| Formula | Symmetry | Method | Result |
|---|---|---|---|
| ordered Mg0.5Zn0.5Ga | #123 | r²SCAN | unit cell volume 67.48 Å³; number of atoms in the cell 4 |
| Ag2 Cu3 Ir1 | #164 | MACE-MPA-0 (machine-learned potential) | unit cell volume 87.15 Å³; number of formula units Z 1 |
| Au2 Cu1 Ge4 | #166 | r2SCAN+rVV10 | unit cell volume (hexagonal axes) 386.7 Å³; number of atoms in the cell 21 |
| Bi1 O3 Rb1 | #221 | MACE-MPA-0 (machine-learned potential) | unit cell volume 82.89 Å³; number of formula units Z 1 |
| Al1 Cu1 Mg4 | #97 | HSE | unit cell volume (Z = 2) 236.3 Å³ |
| As1 Au1 I1 | #2 | r2SCAN+rVV10 | unit cell volume 181.1 Å³; number of atoms in the cell 6; volume per atom 30.19 Å³ |
| SiP2S6 | R3 | r2SCAN+rVV10 | unit cell volume (hexagonal axes) 554.3 Å³; number of formula units Z 3 |
| Bi2 Hf1 Ni1 | #156 | LDA | unit cell volume (4 atoms) 95.88 Å³ |
| half-Heusler LiMgAs | - | r²SCAN | unit cell volume (12 atoms) 235.6 Å³; volume per atom 19.64 Å³ |
| InGaAsSb | Pmm2 | MACE-MPA-0 (machine-learned potential) | unit cell volume (4 atoms) 119.2 Å³ |
| As1 Ga3 Sb2 | #119 | LDA | unit cell volume 309.8 Å³; number of atoms in the cell 12 |
| Br7 Ca2 Rb3 | #139 | r2SCAN+rVV10 | unit cell volume 884.9 Å³; number of formula units Z 2 |
| Ge2 N2 O1 | #9 | r²SCAN | unit cell volume (20 atoms) 265.1 Å³; volume per atom 13.25 Å³ |
| B20 CoSi | P213 | GGA-PBEsol | unit cell volume 84.38 Å³; number of formula units Z 4 |
| Lu3SnC | Pm-3m | LAK | unit cell volume (5 atoms) 108.6 Å³; volume per atom 21.72 Å³ |
| Cd1 Cl4 Zn1 | #12 | PBE+D3(BJ) | unit cell volume 277.2 Å³; number of formula units Z 2 |
| monoclinic As2Se3 | P21/c | r2SCAN+D4 | unit cell volume (Z = 4) 531.6 Å³ |
| CsCl-type HfRu | - | r²SCAN | unit cell volume 33.62 Å³; number of formula units Z 1; volume per atom 16.81 Å³ |
| CaF2-type cobalt disilicide | - | r²SCAN | unit cell volume 150.1 Å³; number of atoms in the cell 12; volume per atom 12.51 Å³ |
| ordered BaSe0.8Te0.2 | #71 | MACE-MPA-0 (machine-learned potential) | unit cell volume 770.0 Å³; number of atoms in the cell 20 |
| Fe1 Mo1 O6 Y2 | #14 | r2SCAN+U | unit cell volume 238.4 Å³; number of atoms in the cell 20 |
| Cl4 O1 Os1 Rb1 | #12 | r2SCAN+rVV10 | unit cell volume 321.0 Å³; number of atoms in the cell 14 |
| Cs1 F6 In2 Rb1 | #82 | r²SCAN | unit cell volume 401.0 Å³; number of formula units Z 2 |
| L12 MgAg3 | #221 | LDA | unit cell volume (Z = 1) 65.43 Å³ |
| KRhS2 | P-3m1 | PET-OMAD-S (machine-learned potential) | unit cell volume (Z = 1) 78.94 Å³ |
| Fe1 H1 Ti1 | #51 | SOGGA11 | unit cell volume 59.12 Å³; number of formula units Z 2; volume per atom 9.853 Å³ |
| Al1 As1 In3 P3 | #38 | PET-MAD-S 1.6 (machine-learned potential) | unit cell volume 399.6 Å³; number of formula units Z 2; volume per atom 24.97 Å³ |
| Cu1 Pt2 W1 | #47 | optB88-vdW | unit cell volume 59.15 Å³; number of atoms in the cell 4; volume per atom 14.79 Å³ |
| Si5 Sn1 | #156 | PET-MAD-S 1.6 (machine-learned potential) | unit cell volume 134.2 Å³; number of atoms in the cell 6 |
| Cu3 Sn1 | #59 | LDA | unit cell volume 106.7 Å³; number of formula units Z 2; volume per atom 13.34 Å³ |
| Au2 Bi1 Cu2 Sn1 | #107 | HSE | unit cell volume (Z = 2) 231.5 Å³; volume per atom 19.29 Å³ |
| rhenium(VII) oxide | #19 | rev-vdW-DF2 | unit cell volume 1052 Å³; number of atoms in the cell 72 |